First-principles data

At the r2SCAN+rVV10 level, K₂TeOF₄ (space group Cmcm) shows a calculated density of 3.68 g/cm^3, a formation energy with respect to competing phases of 10 meV atom⁻¹ and an E_coh of 3.83 eV/atom.

According to r2SCAN+rVV10 with HSE06 band edges, the Ag (111)–BaF₂ (111) interface has a Schottky barrier to the conduction band of 3.56 eV.

According to r2SCAN, Pr₃AsS₅Cl₂ (space group Cc) (at 600 kelvin) has an a-axis lattice thermal conductivity of a single 100 nm grain of 0.52 W/mK, a lattice thermal conductivity along the b axis within a single 100 nm grain of 0.55 W/mK and a lattice thermal conductivity along the c axis within a single 100 nm grain of 0.66 W/mK.

At the LDA level, NiCo₃ (space group Pm3̄m) (external pressure of 3 GPa) shows a density of states N(E) averaged over approximately EF ± 0.2 eV of 1.073 states/eV per atom, an average band velocity magnitude at EF of 2.881 10⁵ m/s, a spin polarisation in the vicinity of the Fermi level of -66.33 % and a maximum local spin moment of 1.584 μB.

According to r2SCAN, TlYSe₂ (space group P6₃/mmc) (biaxially strained by -2% in the (0001) plane) has a wavenumber of the lowest-lying optical phonon at the Brillouin zone centre (negative if imaginary) of 34.05 cm⁻¹, a one-third of the trace of the high-frequency dielectric tensor of 7.431, an orientationally averaged refractive index in the long-wavelength limit of 2.726 and an optical anisotropy Δn (ne − no) of 0.182.

At the r2SCAN level, TaY₃N₄ (space group Cmmm) shows a principal EFG component Vzz at the Ta site of -12.7 ×10²¹ V/m², a ηQ(Ta) of 0.24, a magnitude of the Ta quadrupole coupling constant of 971 MHz and a highest pure quadrupole resonance frequency of tantalum of 207 MHz.

According to r2SCAN+rVV10 with HSE06 band edges, a Mg atom occupying an Al lattice site (Mg_{Al}) in aluminum thiophosphate (space group P4̄2c) has a spectral width of the emission at room temperature (e⁻ capture, initial q = 0) of 0.47 eV.

According to PBEsol, LaSb₂O₄Cl (space group P4/mmm) has an atomic volume of 16.2 A^3/atom.

According to r2SCAN+rVV10 with HSE06 band edges, a Ca antisite on the Y site (Ca_{Y}) in YCaLiBr₆ (space group P3̄1c) (in the growth limit that most favours this defect) (remark: further charges may be stable) has an energy of formation for net charge +1 with the electron chemical potential at the VBM of 1.98 eV, an energy of formation for net charge 0 with the electron chemical potential at the VBM of 1.55 eV and an energy of formation for net charge -1 with the electron chemical potential at the VBM of 2.91 eV.

At the r2SCAN level, Ti2RhPd5 (space group Pbam) shows an ωp of 3.34 eV, a r.m.s. Fermi speed of 3.68 ×10⁵ m/s, a ρ0 × λ of 19.0 ×10⁻¹⁶ Ω m², a minimum plasma frequency of 3.15 eV, a ħω_p (max) of 3.51 eV and a resistivity scaling figure of merit ρλ for the best axis of 17.7 ×10⁻¹⁶ Ω m².

At the HSE06 level, La2TiO5 (space group Cmc21) shows a computed bandgap energy of 4.69 eV.

According to HSE06, Sn on In's site next to a vacancy of Ga in InGaZnO4 (space group P2/m) (an ordered alloy) (remark: v_Ga can rearrange into a lower defect) has a binding energy of the complex (energy released on pairing) for Sn_{In}⁺ + V_{Ga}³⁻ ⇌ (Sn_{In}-V_{Ga})²⁻ of 1.04 eV.